Calculated properties

compound & space group & case & method & remark & result \\
\hline
BaSi2O5 & Pnma & electrons & r2SCAN + spin-orbit coupling & - & Seebeck coefficient at 900 K (doping 1e+18 per cm³) -539 μV/K; Seebeck coefficient at 900 K (doping 1e+19 per cm³) -343 μV/K; Seebeck coefficient at 900 K (doping 1e+20 per cm³) -158 μV/K \\
kilchoanite (Ca₃Si₂O₇) & - & hole carriers & r2SCAN + spin-orbit coupling & The holes are so heavy that they may hop rather than move in bands, which the calculation assumes & Seebeck coefficient at 900 K (doping 1e+18 per cm³) 848 μV/K; Seebeck coefficient at 900 K (doping 1e+19 per cm³) 650 μV/K; Seebeck coefficient at 900 K (doping 1e+20 per cm³) 451 μV/K; Seebeck coefficient at 900 K (doping 1e+21 per cm³) 254 μV/K \\
ErHCl & R3̄m & n-type conduction & r2SCAN + spin-orbit coupling & The undoped crystal's own electrons and holes change the coefficient by 10 μV/K or more up to 10²¹ per cm³ at 300 K, up to 10²¹ at 600 K and up to 10²¹ at 900 K, and the second set's often at heavier doping and lower temperature too. Those values hang on the overlap, and on giving electrons and holes the same relaxation time. r2SCAN can close a real gap. In the DFT code and without spin-orbit coupling, HSE06 gives these bands no gap & Seebeck coefficient at 900 K (doping 1e+18 per cm³) -36 μV/K; Seebeck coefficient at 900 K (doping 1e+19 per cm³) -36 μV/K; Seebeck coefficient at 900 K (doping 1e+20 per cm³) -39 μV/K; Seebeck coefficient at 900 K (doping 1e+21 per cm³) -48 μV/K \\
AlCuTe₂ & Pm & hole carriers & r2SCAN + spin-orbit coupling & The undoped crystal's own electrons and holes change the coefficient by 10 μV/K or more up to 10¹⁸ per cm³ at 900 K, and the second set's often at heavier doping and lower temperature too. Those values hang on the gap, and on giving electrons and holes the same relaxation time. r2SCAN usually makes a gap too narrow. HSE06 gives these bands a gap of 1.30 eV & Seebeck coefficient at 900 K (doping 1e+18 per cm³) 558 μV/K; Seebeck coefficient at 900 K (doping 1e+19 per cm³) 432 μV/K; Seebeck coefficient at 900 K (doping 1e+20 per cm³) 252 μV/K; Seebeck coefficient at 900 K (doping 1e+21 per cm³) 124 μV/K \\
Pt₃Si & C2/m & hole carriers & r2SCAN + spin-orbit coupling & The undoped crystal's own electrons and holes change the coefficient by 10 μV/K or more up to 10²¹ per cm³ at 300 K, up to 10²¹ at 600 K and up to 10²¹ at 900 K, and the second set's often at heavier doping and lower temperature too. Those values hang on the overlap, and on giving electrons and holes the same relaxation time & Seebeck coefficient at 900 K (doping 1e+18 per cm³) 9 μV/K; Seebeck coefficient at 900 K (doping 1e+19 per cm³) 10 μV/K; Seebeck coefficient at 900 K (doping 1e+20 per cm³) 13 μV/K; Seebeck coefficient at 900 K (doping 1e+21 per cm³) 41 μV/K \\
Sc₃AsTe₃ & P2₁/m & hole carriers & r2SCAN + spin-orbit coupling & The undoped crystal's own electrons and holes change the coefficient by 10 μV/K or more up to 10²⁰ per cm³ at 300 K, up to 10²¹ at 600 K and up to 10²¹ at 900 K, and the second set's often at heavier doping and lower temperature too. Those values, of which some even have their sign reversed, hang on the overlap, and on giving electrons and holes the same relaxation time. r2SCAN can close a real gap & Seebeck coefficient at 900 K (doping 1e+18 per cm³) -22 μV/K; Seebeck coefficient at 900 K (doping 1e+19 per cm³) -22 μV/K; Seebeck coefficient at 900 K (doping 1e+20 per cm³) -17 μV/K; Seebeck coefficient at 900 K (doping 1e+21 per cm³) 14 μV/K \\
MgH₂Se₂O₆ & P2₁/c & n-type conduction & HSE06 + spin-orbit coupling & - & Seebeck coefficient at 900 K (doping 1e+18 per cm³) -732 μV/K; Seebeck coefficient at 900 K (doping 1e+19 per cm³) -534 μV/K; Seebeck coefficient at 900 K (doping 1e+20 per cm³) -338 μV/K; Seebeck coefficient at 900 K (doping 1e+21 per cm³) -156 μV/K \\
ZrP₂O₇ & Pa3̄ & n-type conduction & HSE06 + spin-orbit coupling & - & Seebeck coefficient at 900 K (doping 1e+18 per cm³) -735 μV/K; Seebeck coefficient at 900 K (doping 1e+19 per cm³) -537 μV/K; Seebeck coefficient at 900 K (doping 1e+20 per cm³) -339 μV/K; Seebeck coefficient at 900 K (doping 1e+21 per cm³) -148 μV/K \\
CaBaAs₂ & P6̄m2 & n-type conduction & r2SCAN + spin-orbit coupling & The undoped crystal's own electrons and holes change the coefficient by 10 μV/K or more up to 10¹⁸ per cm³ at 300 K, up to 10¹⁹ at 600 K and up to 10¹⁹ at 900 K, and the second set's often at heavier doping and lower temperature too. Those values hang on the gap, and on giving electrons and holes the same relaxation time. r2SCAN usually makes a gap too narrow. HSE06 gives these bands a gap of 0.44 eV & Seebeck coefficient at 900 K (doping 1e+18 per cm³) -131 μV/K; Seebeck coefficient at 900 K (doping 1e+19 per cm³) -154 μV/K; Seebeck coefficient at 900 K (doping 1e+20 per cm³) -156 μV/K \\
Cu4TiSe4 & I-42m & electrons & r2SCAN + spin-orbit coupling & The undoped crystal's own electrons and holes change the coefficient by 10 μV/K or more up to 10¹⁸ per cm³ at 900 K, and the second set's often at heavier doping and lower temperature too. Those values hang on the gap, and on giving electrons and holes the same relaxation time. r2SCAN usually makes a gap too narrow. HSE06 gives these bands a gap of 2.05 eV & Seebeck coefficient at 900 K (doping 1e+18 per cm³) -740 μV/K; Seebeck coefficient at 900 K (doping 1e+19 per cm³) -588 μV/K; Seebeck coefficient at 900 K (doping 1e+20 per cm³) -392 μV/K; Seebeck coefficient at 900 K (doping 1e+21 per cm³) -207 μV/K \\
SrHBr & P4/nmm & hole carriers & HSE06 + spin-orbit coupling & - & Seebeck coefficient at 900 K (doping 1e+18 per cm³) 738 μV/K; Seebeck coefficient at 900 K (doping 1e+19 per cm³) 541 μV/K; Seebeck coefficient at 900 K (doping 1e+20 per cm³) 349 μV/K; Seebeck coefficient at 900 K (doping 1e+21 per cm³) 189 μV/K \\
LiGeNbO₅ & Pnma & hole carriers & HSE06 + spin-orbit coupling & - & Seebeck coefficient at 900 K (doping 1e+18 per cm³) 787 μV/K; Seebeck coefficient at 900 K (doping 1e+19 per cm³) 589 μV/K; Seebeck coefficient at 900 K (doping 1e+20 per cm³) 391 μV/K; Seebeck coefficient at 900 K (doping 1e+21 per cm³) 193 μV/K \\
LiP₅ & Pna2₁ & n-type conduction & HSE06 + spin-orbit coupling & - & Seebeck coefficient at 900 K (doping 1e+18 per cm³) -678 μV/K; Seebeck coefficient at 900 K (doping 1e+19 per cm³) -481 μV/K; Seebeck coefficient at 900 K (doping 1e+20 per cm³) -289 μV/K; Seebeck coefficient at 900 K (doping 1e+21 per cm³) -133 μV/K \\
Sn7GeO16 & Immm & holes & r2SCAN + spin-orbit coupling & - & Seebeck coefficient at 900 K (doping 1e+18 per cm³) 691 μV/K; Seebeck coefficient at 900 K (doping 1e+19 per cm³) 493 μV/K; Seebeck coefficient at 900 K (doping 1e+20 per cm³) 296 μV/K; Seebeck coefficient at 900 K (doping 1e+21 per cm³) 113 μV/K \\
ThCN & C2/m & hole carriers & HSE06 + spin-orbit coupling & - & Seebeck coefficient at 900 K (doping 1e+18 per cm³) 716 μV/K; Seebeck coefficient at 900 K (doping 1e+19 per cm³) 517 μV/K; Seebeck coefficient at 900 K (doping 1e+20 per cm³) 319 μV/K; Seebeck coefficient at 900 K (doping 1e+21 per cm³) 125 μV/K \\
HfPdBa₂O₆ & Fm3̄m & n-type conduction & r2SCAN + spin-orbit coupling & - & Seebeck coefficient at 900 K (doping 1e+18 per cm³) -768 μV/K; Seebeck coefficient at 900 K (doping 1e+19 per cm³) -574 μV/K; Seebeck coefficient at 900 K (doping 1e+20 per cm³) -376 μV/K; Seebeck coefficient at 900 K (doping 1e+21 per cm³) -182 μV/K \\
Al₃LaSrO₇ & Cmm2 & hole carriers & HSE06 + spin-orbit coupling & The holes are so heavy that they may hop rather than move in bands, which the calculation assumes & Seebeck coefficient at 900 K (doping 1e+18 per cm³) 837 μV/K; Seebeck coefficient at 900 K (doping 1e+19 per cm³) 639 μV/K; Seebeck coefficient at 900 K (doping 1e+20 per cm³) 441 μV/K; Seebeck coefficient at 900 K (doping 1e+21 per cm³) 243 μV/K \\
MoSeS & P-6m2 & holes & HSE06 + spin-orbit coupling & - & Seebeck coefficient at 900 K (doping 1e+18 per cm³) 415 μV/K; Seebeck coefficient at 900 K (doping 1e+19 per cm³) 471 μV/K; Seebeck coefficient at 900 K (doping 1e+20 per cm³) 280 μV/K; Seebeck coefficient at 900 K (doping 1e+21 per cm³) 115 μV/K \\
layered perovskite Ti₃La₂Li₂O₁₀ & - & hole carriers & HSE06 + spin-orbit coupling & - & Seebeck coefficient at 900 K (doping 1e+18 per cm³) 857 μV/K; Seebeck coefficient at 900 K (doping 1e+19 per cm³) 658 μV/K; Seebeck coefficient at 900 K (doping 1e+20 per cm³) 460 μV/K; Seebeck coefficient at 900 K (doping 1e+21 per cm³) 262 μV/K \\
SnSr₂O₄ & P4₂/ncm & hole carriers & r2SCAN + spin-orbit coupling & The holes are so heavy that they may hop rather than move in bands, which the calculation assumes & Seebeck coefficient at 900 K (doping 1e+18 per cm³) 864 μV/K; Seebeck coefficient at 900 K (doping 1e+19 per cm³) 666 μV/K; Seebeck coefficient at 900 K (doping 1e+20 per cm³) 468 μV/K; Seebeck coefficient at 900 K (doping 1e+21 per cm³) 272 μV/K \\
Na2Zn2Si2O7 & Ama2 & holes & HSE06 + spin-orbit coupling & - & Seebeck coefficient at 900 K (doping 1e+18 per cm³) 835 μV/K; Seebeck coefficient at 900 K (doping 1e+19 per cm³) 637 μV/K; Seebeck coefficient at 900 K (doping 1e+20 per cm³) 438 μV/K; Seebeck coefficient at 900 K (doping 1e+21 per cm³) 239 μV/K \\
GaSrAsO & P6₃mc & n-type conduction & r2SCAN + spin-orbit coupling & - & Seebeck coefficient at 900 K (doping 1e+18 per cm³) -522 μV/K; Seebeck coefficient at 900 K (doping 1e+19 per cm³) -328 μV/K; Seebeck coefficient at 900 K (doping 1e+20 per cm³) -162 μV/K \\
WNbLiO₆ & P4̄2₁m & n-type conduction & HSE06 + spin-orbit coupling & - & Seebeck coefficient at 900 K (doping 1e+18 per cm³) -841 μV/K; Seebeck coefficient at 900 K (doping 1e+19 per cm³) -642 μV/K; Seebeck coefficient at 900 K (doping 1e+20 per cm³) -444 μV/K; Seebeck coefficient at 900 K (doping 1e+21 per cm³) -246 μV/K \\
ZnO & P3m1 & n-type conduction & r2SCAN + spin-orbit coupling & - & Seebeck coefficient at 900 K (doping 1e+18 per cm³) -431 μV/K; Seebeck coefficient at 900 K (doping 1e+19 per cm³) -241 μV/K; Seebeck coefficient at 900 K (doping 1e+20 per cm³) -94 μV/K \\
BN & P6̄m2 & hole carriers & r2SCAN + spin-orbit coupling & - & Seebeck coefficient at 900 K (doping 1e+18 per cm³) 815 μV/K; Seebeck coefficient at 900 K (doping 1e+19 per cm³) 617 μV/K; Seebeck coefficient at 900 K (doping 1e+20 per cm³) 418 μV/K; Seebeck coefficient at 900 K (doping 1e+21 per cm³) 220 μV/K \\
elpasolite Rb2KGaF6 & Fm-3m & electrons & r2SCAN + spin-orbit coupling & - & Seebeck coefficient at 900 K (doping 1e+18 per cm³) -550 μV/K; Seebeck coefficient at 900 K (doping 1e+19 per cm³) -353 μV/K; Seebeck coefficient at 900 K (doping 1e+20 per cm³) -168 μV/K \\
RhCaF₅ & C2/c & hole carriers & r2SCAN + spin-orbit coupling & The undoped crystal's own electrons and holes change the coefficient by 10 μV/K or more up to 10¹⁹ per cm³ at 900 K, and the second set's often at heavier doping and lower temperature too. Those values, of which some even have their sign reversed, hang on the gap, and on giving electrons and holes the same relaxation time. r2SCAN usually makes a gap too narrow. HSE06 gives these bands a gap of 3.11 eV; The holes are so heavy that they may hop rather than move in bands, which the calculation assumes & Seebeck coefficient at 900 K (doping 1e+18 per cm³) -391 μV/K; Seebeck coefficient at 900 K (doping 1e+19 per cm³) 565 μV/K; Seebeck coefficient at 900 K (doping 1e+20 per cm³) 442 μV/K; Seebeck coefficient at 900 K (doping 1e+21 per cm³) 244 μV/K \\
scheelite-type LaAsO₄ & - & hole carriers & HSE06 + spin-orbit coupling & The holes are so heavy that they may hop rather than move in bands, which the calculation assumes & Seebeck coefficient at 900 K (doping 1e+18 per cm³) 909 μV/K; Seebeck coefficient at 900 K (doping 1e+19 per cm³) 710 μV/K; Seebeck coefficient at 900 K (doping 1e+20 per cm³) 512 μV/K; Seebeck coefficient at 900 K (doping 1e+21 per cm³) 314 μV/K \\
SnTiO₄ & I4₁md & hole carriers & HSE06 + spin-orbit coupling & - & Seebeck coefficient at 900 K (doping 1e+18 per cm³) 707 μV/K; Seebeck coefficient at 900 K (doping 1e+19 per cm³) 509 μV/K; Seebeck coefficient at 900 K (doping 1e+20 per cm³) 313 μV/K; Seebeck coefficient at 900 K (doping 1e+21 per cm³) 139 μV/K \\
BeZnSe₂ & Pna2₁ & hole carriers & HSE06 + spin-orbit coupling & - & Seebeck coefficient at 900 K (doping 1e+18 per cm³) 642 μV/K; Seebeck coefficient at 900 K (doping 1e+19 per cm³) 444 μV/K; Seebeck coefficient at 900 K (doping 1e+20 per cm³) 255 μV/K; Seebeck coefficient at 900 K (doping 1e+21 per cm³) 103 μV/K \\
PdLi₂F₆ & P4₂/mnm & hole carriers & HSE06 + spin-orbit coupling & The holes are so heavy that they may hop rather than move in bands, which the calculation assumes & Seebeck coefficient at 900 K (doping 1e+18 per cm³) 855 μV/K; Seebeck coefficient at 900 K (doping 1e+19 per cm³) 656 μV/K; Seebeck coefficient at 900 K (doping 1e+20 per cm³) 458 μV/K; Seebeck coefficient at 900 K (doping 1e+21 per cm³) 258 μV/K \\
Ba₃GeO & Pnma & n-type conduction & r2SCAN + spin-orbit coupling & The undoped crystal's own electrons and holes change the coefficient by 10 μV/K or more up to 10¹⁸ per cm³ at 600 K and up to 10¹⁹ at 900 K, and the second set's often at heavier doping and lower temperature too. Those values hang on the gap, and on giving electrons and holes the same relaxation time. r2SCAN usually makes a gap too narrow. HSE06 gives these bands a gap of 0.57 eV & Seebeck coefficient at 900 K (doping 1e+18 per cm³) -25 μV/K; Seebeck coefficient at 900 K (doping 1e+19 per cm³) -168 μV/K; Seebeck coefficient at 900 K (doping 1e+20 per cm³) -230 μV/K; Seebeck coefficient at 900 K (doping 1e+21 per cm³) -103 μV/K \\